{"formula": "trigonal In6N4PAs", "sg": "P3m1, no. 156", "case": "+2% biaxial strain in the (0001) plane", "xc": "PBEsol", "atomic volume [Å³/atom]": 19.2}
{"formula": "triclinic CsSbO(OH)4", "sg": "P-1, no. 2", "xc": "r²SCAN with spin–orbit coupling", "valence-band spin splitting [meV]": 0.00, "coefficient α of the SOC-induced valence-band spin splitting [eV Å]": 0.00, "magnitude of the conduction-band spin splitting [meV]": 0.00, "k-linear conduction-band spin-splitting coefficient [eV Å]": 0.00}
{"formula": "monoclinic Zn2Si2SbAs3", "sg": "C2, no. 5", "case": "oxygen-for-antimony substitution", "xc": "r²SCAN with HSE06 band edges", "zero-phonon energy for electron capture at a centre of charge 0 [eV]": 0.78, "lattice relaxation energy for electron capture by the 0 charge state [eV]": 0.94}
{"formula": "orthorhombic Ba2BiInSe5", "sg": "Cmc2_1, no. 36", "xc": "r²SCAN+rVV10", "average Ba vibrational frequency ω_av [cm-1]": 84, "average Bi vibrational frequency ω_av [cm-1]": 78, "average In vibrational frequency ω_av [cm-1]": 122, "average Se vibrational frequency ω_av [cm-1]": 124}
{"formula": "rhombohedral Mn3Co2", "sg": "R-3m, no. 166", "xc": "r2SCAN", "worst-axis ρ_0λ [×10⁻¹⁶ Ω m²]": 20.9}
{"formula": "Ni3Sn-type Mn3Sn", "case": "zirconium dissolved at low concentration", "xc": "r2SCAN", "remark": "it replaces Mn", "solution enthalpy at the solid solubility limit [eV]": 0.64, "solute-induced volume change [Å³ per solute atom]": 9.5, "solute magnetic moment [μ_B]": 0.5}
{"formula": "AgAuBi", "sg": "F-43m", "xc": "r2SCAN", "heat of formation [eV atom⁻¹]": 0.02}
{"formula": "orthorhombic UH2Te", "sg": "Pmmn, no. 59", "xc": "r2SCAN", "heat of formation [eV atom⁻¹]": -0.69}
{"formula": "(100)-oriented tetragonal Ba3Si4 surface", "sg": "P4_2/mnm, no. 136", "case": "outermost layer Si, subsurface 3 Si, Ba and 4 Ba, from the bulk band edges", "xc": "HSE06", "surface IP [eV]": 3.97}
{"formula": "orthorhombic CuMg14CoO16", "sg": "Pmmm, no. 47", "xc": "r²SCAN+U", "principal component of the electric field gradient at the copper site [×10²¹ V/m²]": -20.1, "EFG asymmetry (Cu)": 0.79, "size of the Cu NMR quadrupolar coupling C_Q [MHz]": 107, "highest NQR transition frequency for Cu [MHz]": 58.6, "principal component of the electric field gradient at the cobalt site [×10²¹ V/m²]": 10.3, "EFG asymmetry (Co)": 0.47}
{"formula": "WC-type molybdenum monocarbide", "experiment": "MoC (phase not stated): linear thermal expansion coefficient = 5.95 10⁻⁶/K (273 to 1073 K)", "xc": "r2SCAN", "linear thermal expansion coefficient α_a at 300 K [ppm/°C]": 4.2, "b-axis CTE at 300 K [ppm/°C]": 4.2, "c-axis CTE at 300 K [ppm/°C]": 3.7}
{"formula": "monoclinic AgAl5Se8", "sg": "C2, no. 5", "xc": "r²SCAN shifted to the HSE06 gap", "principal index of refraction at λ = 589 nm with vibration direction 31° from c": 2.51, "index of refraction at 31° to the a-axis for a wavelength of 589 nm": 2.52, "n (E ∥ b, λ = 589 nm)": 2.53}
{"formula": "trigonal RbBiNiBr6", "sg": "P312, no. 149", "xc": "r²SCAN+U+rVV10", "electron eff. mass (ab plane) [m_e]": 13, "effective electron mass in the c direction [m_e]": 10}
{"formula": "cubic K2NiCl6", "sg": "Fm-3m, no. 225", "xc": "r²SCAN+U+rVV10", "calculated lowest direct bandgap [eV]": 0.58}
{"formula": "cubic BaRaCaSeO6", "sg": "F-43m, no. 216", "case": "on the lattice of BaRaCaTeO6", "xc": "r²SCAN+D3(BJ)", "remark": "without LO-TO splitting", "ω_max(Γ) [cm-1]": 646}
{"formula": "monoclinic FeTiV4O12", "sg": "C2, no. 5", "xc": "r²SCAN+U", "mean Fe spin moment together with the spin it induces in its surroundings [μ_B]": 4}
{"formula": "SrEuAmNbO6", "sg": "P-1", "xc": "r2SCAN", "Eu local moment [μ_B]": 6.55}
{"formula": "monoclinic Y3Cu3Ga", "sg": "C2/m, no. 12", "xc": "r2SCAN", "spectral width of the indefinite-permittivity range [eV]": 0.00, "mean interband ε″ (800–2500 nm)": 44}
{"formula": "Bi3FeMo2O12", "sg": "C2/c", "xc": "LDA", "spin magnetic moment of Fe [μ_B]": 3.46}
{"formula": "monoclinic InZr5S8", "sg": "C2/m, no. 12", "xc": "r2SCAN", "real permittivity ε′ at 633 nm": 2.5, "imaginary dielectric function ε_2(633 nm)": 3.9}
{"formula": "YMg3Zn4", "sg": "P4/mmm", "xc": "r2SCAN", "Y 4d partial density of states at the Fermi level per eV per Y atom": 1.28, "Zn 3d partial density of states at the Fermi level per eV per Zn atom": 0.007}
{"formula": "Rb3Mg2NpSe6", "sg": "C2/m", "xc": "r²SCAN+rVV10", "principal component of the electric field gradient at the magnesium site [×10²¹ V/m²]": 0.096, "EFG asymmetry (Mg)": 0.49, "size of the Mg NMR quadrupolar coupling C_Q [MHz]": 0.464, "highest NQR transition frequency for Mg [MHz]": 0.133}
{"formula": "monoclinic RbK2CeBr6", "sg": "P2_1/c, no. 14", "xc": "r²SCAN+U", "average Bader charge of Rb [e]": 0.85, "average Bader charge of K [e]": 0.87, "average Bader charge of Ce [e]": 2.00, "average Bader charge of Br [e]": -0.77}
{"formula": "monoclinic Y3GaTe2", "sg": "C2/m, no. 12", "case": "temperature: 300", "xc": "Boltzmann equation in the hybrid HSE06", "remark": "without scattering by electrons; metallic, and in good metals electrons carry most of the heat; the lattice part leaves out scattering by electrons, so may be too high", "orientationally averaged κ_ph at T = 300 K from the BTE with HSE06 force constants [W/(m K)]": 8.83, "smallest principal value of the lattice thermal conductivity tensor at 300 K (HSE06) [W/(m K)]": 8.21, "lattice thermal conductivity anisotropy κ_max/κ_min at 300 K (HSE06)": 1.14}